DFT results

monoclinic CaPdScO<sub>4</sub> (space group C2/c) | DFT (r2SCAN) | incompressibility 123 GPa
SrCdBi2 (space group I4/mmm) | DFT (r2SCAN) | incompressibility 35 GPa
orthorhombic Mn<sub>2</sub>Rh<sub>3</sub>Zn (space group Cmmm) | DFT (r2SCAN) | incompressibility 182 GPa
Sr4AsNTe (space group Cmcm) | r²SCAN+rVV10 | incompressibility 46 GPa
hexagonal MoPd<sub>5</sub> (space group P-62m) | DFT (r2SCAN) | incompressibility 214 GPa
hexagonal NbGe<sub>2</sub> (space group P6<sub>4</sub>22) | DFT (r2SCAN) | incompressibility 155 GPa
monoclinic Sr<sub>2</sub>La<sub>6</sub>Cu<sub>3</sub>IrO<sub>16</sub> (space group C2/m) | DFT (r2SCAN) | incompressibility 134 GPa
monoclinic HfTaN (space group C2/m) | DFT (r2SCAN) | incompressibility 244 GPa
tetragonal RhCo<sub>4</sub>Ga<sub>5</sub> (space group P4/mmm) | DFT (r2SCAN) (remark: doubtful) | incompressibility 189 GPa
monoclinic Zr<sub>4</sub>Ti<sub>2</sub>AgIn (space group Pm) | SevenNet-l3i5 (machine-learned potential) | incompressibility 96 GPa
Zr3RhAl3Ge2 (space group P-62m) | PET-OMat-S (machine-learned potential) | incompressibility 122 GPa
triclinic YNpO<sub>4</sub>(OH)<sub>2</sub> (space group P-1) | DFT (r2SCAN) | incompressibility 41 GPa